According to r²SCAN+rVV10 with HSE06 band edges, the orthorhombic LiC(101)/cubic RbBr(100) heterointerface has a VBO (LiC − RbBr) of 0.303 eV and a CBO (LiC − RbBr) of -0.414 eV.
According to MACE-MPA-0 (machine-learned potential), Mo3Nb2Hf in Cmmm, orthorhombic (lattice parameters set to TiNb2Mo3 values) has a softest optical mode frequency at q = 0 (negative if unstable) of 114.8 1/cm.
According to DFT (r2SCAN), Ni4PdPt in C2/m has an enthalpy of formation of -0.03 eV per atom.
According to DFT (PBEsol), Hf2GeSiO8 in I-4 has a mean atomic volume of 9.9 Å^3/atom.